Simulation summary

crystal & space group & functional & result \\
\hline
Nb$_4$W$_4$Mo$_3$ & C2/m & r²SCAN & DOS at the Fermi level (SOC included) 0.44 per eV per atom \\
Ta$_6$O & C2/m & r²SCAN & DOS at the Fermi level (SOC included) 0.52 per eV per atom; E$_{coh}$ with spin-orbit coupling 7.47 eV atom⁻¹ \\
Hf$_3$C$_2$N & P-3m1 & r²SCAN & DOS at the Fermi level (SOC included) 0.15 per eV per atom; E$_{coh}$ with spin-orbit coupling 7.77 eV atom⁻¹ \\
Ti$_5$TaIn$_4$ & P4/mmm & r²SCAN & DOS at the Fermi level (SOC included) 0.61 per eV per atom \\
LiNpCu2P2 & P-3m1 & r²SCAN & DOS at the Fermi level (SOC included) 0.11 per eV per atom \\
Sr$_2$PtAu & Amm2 & r²SCAN & DOS at the Fermi level (SOC included) 0.40 per eV per atom \\
La$_2$Pd$_3$Sn$_4$Ge & P-4m2 & r²SCAN & DOS at the Fermi level (SOC included) 0.46 per eV per atom \\
BaSrPd$_4$Sn$_2$ & P-6m2 & r²SCAN & DOS at the Fermi level (SOC included) 0.56 per eV per atom \\
Ba2Pd4Sn3 & Cmce & r²SCAN & DOS at the Fermi level (SOC included) 0.55 per eV per atom \\
YPt$_3$Ga$_4$ & P4/mmm & r²SCAN & DOS at the Fermi level (SOC included) 0.47 per eV per atom \\
ZrPd4Pt3 & Immm & r²SCAN & DOS at the Fermi level (SOC included) 0.68 per eV per atom \\
fluorite-type NpH$_2$ & - & r²SCAN & DOS at the Fermi level (SOC included) 0.35 per eV per atom \\